Computed values

Q: What does DFT-r2SCAN give for tetragonal Ni5Pt4Cu4 [I4/m, #87]?
A: The ΔE_hull is 35 meV/atom, the cohesion energy is 4.83 eV atom⁻¹, the DOS(EF) is 0.88 per eV per atom, the band value of the electronic specific heat coefficient is 27.0 mJ/(mol K²), the mass density is 13.64 g cm⁻³ and the formation energy per atom including spin-orbit coupling is -0.088 eV atom⁻¹.

Task: estimate the DFT-r2SCAN result for cubic ScAuZn2 [F-43m, #216].
Answer: ΔE_hull 34 meV/atom, cohesion energy 3.09 eV atom⁻¹, DOS(EF) 0.39 per eV per atom, band value of the electronic specific heat coefficient 3.68 mJ/(mol K²), mass density 9.35 g cm⁻³ and formation energy per atom including spin-orbit coupling -0.508 eV atom⁻¹

Task: estimate the DFT-r2SCAN result for tetragonal Ho5Au2Sb [I4/mcm, #140] (remark: 4f levels left out).
Answer: ΔE_hull 10 meV/atom, DOS(EF) 0.75 per eV per atom, band value of the electronic specific heat coefficient 14.08 mJ/(mol K²), mass density 10.8 g cm⁻³ and formation energy per atom including spin-orbit coupling -0.896 eV atom⁻¹

Q: What does PBEsol+DMFT give for tetragonal CaCo2AsP [I4mm, #107]?
A: The electronic specific heat coefficient Cel/T is 25.460 mJ/(mol K²).